Calculated properties

LiRuO4 [Cmcm, No. 63] / r2SCAN meta-GGA / permittivity at 633 nm (ε1) 6.4 / permittivity at 633 nm (ε2) 0.14
La2PtZn4Ge3 [P-4m2, No. 115] / r2SCAN meta-GGA / permittivity at 633 nm (ε1) 4.5 / permittivity at 633 nm (ε2) 25
SrMg2Cu2Ge2 [R-3m, No. 166] / r2SCAN meta-GGA / permittivity at 633 nm (ε1) 13 / permittivity at 633 nm (ε2) 14
BaZn2GaAl [I-4m2, No. 119] / r2SCAN meta-GGA / permittivity at 633 nm (ε1) -5.8 / permittivity at 633 nm (ε2) 20
LaPd10Pt2 [Fmmm, No. 69] / r2SCAN meta-GGA / permittivity at 633 nm (ε1) -6.8 / permittivity at 633 nm (ε2) 19
VFeBeGa [F-43m] / r2SCAN meta-GGA / permittivity at 633 nm (ε1) 7.3 / permittivity at 633 nm (ε2) 22
KEuS2 [R-3m] / r²SCAN+rVV10 / permittivity at 633 nm (ε1) 3.8 / permittivity at 633 nm (ε2) 1.9
ScIrPtGa [Pmmm, No. 47] / r2SCAN meta-GGA / permittivity at 633 nm (ε1) 4.5 / permittivity at 633 nm (ε2) 14
Zr3Pt2CuAl3 [P-62m, No. 189] / r2SCAN meta-GGA / permittivity at 633 nm (ε1) -2.0 / permittivity at 633 nm (ε2) 27
Ba4YNb3O12 [Im-3m] / r2SCAN meta-GGA / permittivity at 633 nm (ε1) 2.4 / permittivity at 633 nm (ε2) 0.21
La2Ir3AuSi4 [P-4m2, No. 115] / r2SCAN meta-GGA / permittivity at 633 nm (ε1) -3.3 / permittivity at 633 nm (ε2) 11
Mg6Ag10Zn [P-31m, No. 162] / r2SCAN meta-GGA / permittivity at 633 nm (ε1) -15 / permittivity at 633 nm (ε2) 9.3
Ca3Mg7Pt4 [C2/m, No. 12] / r2SCAN meta-GGA / permittivity at 633 nm (ε1) -13 / permittivity at 633 nm (ε2) 15
Ba2Sn6Bi [P-3m1, No. 164] / r2SCAN meta-GGA / permittivity at 633 nm (ε1) -8.1 / permittivity at 633 nm (ε2) 21
PtAu2 [R-3m] / r2SCAN meta-GGA / permittivity at 633 nm (ε1) -11 / permittivity at 633 nm (ε2) 17
Y3MgAg4 [P4/mmm] / r2SCAN meta-GGA / permittivity at 633 nm (ε1) -3.6 / permittivity at 633 nm (ε2) 5.3